Crystal & Symmetry & Case & Theory & Remark & Result \\
\hline
NbRu3Al2 & No. 123 & - & DFT-r2SCAN & - & reflectance at 450 nm 50 %; reflectance at 550 nm 53 %; reflectance at 633 nm 51 %; reflectance at 650 nm 50 % \\
ordered Na0.75Li0.25HSe & No. 3 & - & DFT-r2SCAN & - & m_h* (harmonic average over directions) 1.196 m_0; Voigt–Reuss–Hill shear modulus 3.41 GPa; aggregate Young's modulus Y (VRH) 9.42 GPa; ω_max(Γ) of the simulation cell 2378 cm^-1; Poisson's ratio (Hill) 0.383; polycrystalline longitudinal sound velocity 2.751 km s⁻¹ \\
MnNbPO2(PO4) & No. 14 & - & r2SCAN+U+rVV10 & the magnetic order is undecided & magnetization M 0.25 Bohr magnetons per atom \\
ScPdZn2 & No. 225 & - & DFT-r2SCAN & - & number of 3d electrons per scandium atom in filled states 2.3; E_F-referenced center of mass of the occupied Sc 3d partial DOS -1.85 eV; number of 4d electrons per palladium atom in filled states 9.4; E_F-referenced center of mass of the occupied Pd 4d partial DOS -3.22 eV; number of 3d electrons per zinc atom in filled states 9.9; E_F-referenced center of mass of the occupied Zn 3d partial DOS -7.35 eV \\
La2MgZn3 & P-3m1 & - & DFT-r2SCAN & - & imaginary dielectric function ε_2 (interband only) at 3 eV 8.6; imaginary dielectric function ε_2 (interband only) at 5 eV 5.8 \\
TiO(NO3)2 & C2/c & - & r2SCAN+U+rVV10 & - & magnetization M 0.00 Bohr magnetons per atom \\
(100)-oriented iron diselenide surface & No. 205 & top layer Se, then Fe, from the bulk band edges & DFT-HSE06 & - & E_vac − E_VBM 6.01 eV \\
ordered Hf0.5Ti0.5As0.5P0.5 & No. 164 & - & DFT-r2SCAN & - & density of states within about 0.2 eV of the Fermi energy 0.299 states/eV per atom; Voigt–Reuss–Hill shear modulus 86.94 GPa; aggregate Young's modulus Y (VRH) 215.7 GPa; C11 218.5 GPa; C12 87.93 GPa; C13 96.99 GPa \\